DFT results

crystal; space group; functional; E_mix (ref. PbS and PbSe, both P63/mmc) [meV/atom]
Pb₆SSe₅; P6̄2m, #189; HSE; 3.029